compound, space group, system, theory, remark, result
Br8 Pu1 Tl6, P-31m, -, r²SCAN+U, -, μ0M 0.13 T
Sc0.75Ti0.25Te, P63/mmc, random alloy, r²SCAN+rVV10, -, enthalpy of formation -1.22 eV atom⁻¹
Mg1 N1 Ni1, P4/mmm, -, DFT (r2SCAN), -, modulus of rigidity 80.3 GPa; modulus of elasticity in tension 202 GPa; Poisson's ratio (μ) 0.26; calculated density 4.67 g cm⁻³; bulk modulus −V(∂P/∂V) 125 GPa; A^U 1.7
Mo3 Nb4 W2, P-3m1, +1% (0001) biaxial strain, DFT (r2SCAN), -, (0001) out-of-plane strain -1.148 %
Ca2 Ho3 Se6, C2/m, -, r²SCAN+rVV10, -, calculated density 6.07 g cm⁻³; E_hull (compound itself excluded from the hull) 4 meV atom⁻¹; total density of states (TDOS) at EF 0.23 per eV per atom
Bi1 Ge1 O6 Te1, P-31c, -, DFT (r2SCAN), -, unsigned quadrupole coupling constant (QCC) of Ge 6.59 MHz; max. NQR freq. (Ge) 1.10 MHz; principal component of the electric field gradient at the tellurium site 3.54 ×10²¹ V/m²; Te quadrupolar asymmetry parameter ηQ 0.00; principal component of the electric field gradient at the oxygen site -9.84 ×10²¹ V/m²; O quadrupolar asymmetry parameter ηQ 0.39
C1 N1 Nb2 Zr2, P3m1, at the lattice parameters of Ta2Nb2CN, PET-MAD-S 1.6 (machine-learned potential), -, frequency of the lowest Γ-point optical mode (negative values denote imaginary frequencies) 45.24 cm-1
Co1 Hf1 Ni1 Sc1, F-43m, -, DFT (r2SCAN), -, enthalpy of formation -0.37 eV atom⁻¹
Ba2MnSi2O7, C2/c, -, r²SCAN+U, -, average Bader charge of Ba 1.65 e; average Bader charge of Mn 1.50 e; average Bader charge of Si 3.30 e; average Bader charge of O -1.63 e
Hf2 Pt1 S3 Se3, Cm, "ultrathin sheet, thickness 1 layer", rVV10, -, surface electron affinity 4.89 eV
Al1 Mn1 O5 Si1, Pnnm, -, r²SCAN+U, -, percentage lattice strain Δa/a at 1% volume dilatation 0.48; percent change in lattice parameter b per 1% change in volume 0.33; Δc/c0 in percent at a ΔV/V0 of 1% 0.18
C3 Ti4, R-3m, -, DFT (r2SCAN), -, modulus of rigidity 73.7 GPa; modulus of elasticity in tension 195 GPa; Poisson's ratio (μ) 0.32; calculated density 4.68 g cm⁻³; bulk modulus −V(∂P/∂V) 184 GPa; A^U 9.7
(100)-oriented Be1 Cd1 Ge2 P4 surface, I-4, "terminated by a half-occupied layer of P, with P beneath, from the bulk band edges", DFT (r2SCAN), -, surface ionisation energy 5.30 eV
Ag3 Mg4, R-3, -, DFT (r2SCAN), -, absorption cross section per unit volume of a small sphere in water from 400 to 700 nm 11 μm²/μm³; absorption cross section per unit volume of a small sphere in water from 700 to 1350 nm 3.9 μm²/μm³
stillwellite-type barium borophosphate, -, "O vacancy, site 3b, fractional coordinates 0.96, 0, 1/6, defect E_form minimized over allowed chemical potentials", r²SCAN with HSE06 band edges, further charges may be stable, "formation energy (charge +2, Fermi level at VBM) -4.42 eV; formation energy (charge +1, Fermi level at VBM) -0.33 eV; formation energy (charge 0, Fermi level at VBM) 2.77 eV"
lead dioxide, C2/m, at T = 600 K, DFT (r2SCAN), -, v_median of heat carriers along the axis of smallest κ 1.2 km/s; median relaxation time τ of the heat carriers in the most thermally resistive direction 8.6 ps